First-principles data

hafnium oxide (110) [Fm-3m]/Ge2ON2 (110) [Cmc21] heterojunction by r2SCAN+rVV10 with HSE06 band edges → VBM of HfO2 relative to Ge2ON2 -0.72 eV, CBM of HfO2 relative to Ge2ON2 0.25 eV
YAl2N3 (Cmc21) by HSE06 → phonon thermal conductivity along a at 300 K from the BTE with HSE06 force constants 16.09 W m-1 K-1, lattice thermal conductivity along the b axis at 300 K from the Boltzmann transport equation with HSE06 18.31 W m-1 K-1, c-axis lattice thermal conductivity at 300 K from the Boltzmann transport equation with HSE06 21.97 W m-1 K-1, mean free path above which phonons carry half of the heat at 300 K (Boltzmann transport, HSE06) 151.9 nm, average isotopically pure lattice thermal conductivity at 300 K (BTE, HSE06) 18.80 W m-1 K-1, 4ph share of the total scattering rate of heat-carrying phonons at 300 K (HSE06 phonon BTE) 5.2 %
double perovskite WCa3O6, Li atom occupying a Ca lattice site, at (0, 0, 0), Wyckoff 2a by r2SCAN with HSE06 band edges (remark: further charges may be stable) → (3+/0) transition level above the valence band 1.05 eV, (3+/0) transition level below the conduction band 3.63 eV, acceptor ionization energy (0/−) 1.16 eV, (0/−) acceptor level below the conduction band 3.52 eV
AlTa3C2 MAX phase, neutral Al-site vacancy, Al-rich by r²SCAN → defect formation energy (no ionic relaxation) 3.37 eV, change in total magnetic moment 0.0 Bohr magnetons
hexagonal Ga2CuSc6 (P-62m, No. 189) by vdW-DF-cx → computed bandgap energy 0.0 eV
tetragonal Zn11Ca (I41/amd, No. 141) by r²SCAN → bare conduction-electron plasma energy E_p 4.34 eV, minimum principal-axis bare plasma energy ħω_p,min 3.99 eV, position of the lowest plasmon resonance 11.75 eV, plasmonic FOM (−Re ε/Im ε) at 633 nm 0.32, percentage of solar radiation absorbed by an opaque slab 29 %, visible transmittance T_vis at a film thickness of 10 nm 9 %
hexagonal NbScSe2 (P-6m2, No. 187) by r²SCAN → shear modulus of elasticity 72 GPa, elastic modulus (E) 180 GPa
ZnAl (R-3m) by r²SCAN → wavelength of the dip in reflectivity 610 nm, R_min at the reflectivity dip 75 %
trigonal NbCr2Ba4S9 (P321, No. 150) by r2SCAN shifted to the HSE06 gap → refractive index perpendicular to the c axis at 589 nm 2.60, refractive index n in the crystallographic c direction at λ = 589 nm 3.25
rhombohedral Al12Bi2Sr6O27 (R3, No. 146) by r2SCAN shifted to the HSE06 gap+SOC → refractive index perpendicular to the c axis at 589 nm 1.78, refractive index n in the crystallographic c direction at λ = 589 nm 1.79
C19H15NO4 (P-1) by r2SCAN+rVV10 → shortest C–H bond length 1.08 angstrom, shortest C–O bond length 1.21 angstrom, smallest carbon–carbon separation d_min 1.38 angstrom, shortest C–N bond length 1.39 angstrom
triclinic CrCsSe3 (P-1, No. 2) by r2SCAN+rVV10 → V/N 30 Å³ per atom
trigonal LaPbKBr6 (P-31c, No. 163) by r2SCAN shifted to the HSE06 gap+SOC → optical absorption edge at 1 μm⁻¹ (direct transitions only) 4.85 eV, computed energy difference ΔE (absorption onset minus band gap) 0.07 eV, optical absorption edge at 10 μm⁻¹ (direct transitions only) 4.85 eV, absorption coefficient at 589 nm from direct transitions 0.00 per μm, ideal solar conversion efficiency of a 0.5 micron thick PV cell without phonon-assisted absorption 0.0 %
orthorhombic RhB (Immm, No. 71) by PBEsol → total EPC strength λ 0.649, 300 K electron mean free path 3.757 nm
tetragonal Lu2Ba3O7 (I4/mmm, No. 139) by r²SCAN (remark: has imaginary modes) → lowest phonon frequency ω_min (imaginary shown as negative) -56 cm^-1
tetragonal AgNb3 (P4/nmm, No. 129) by HSE12 → mean density of states in a window of roughly ±0.2 eV centred on E_F 0.613 states/eV per atom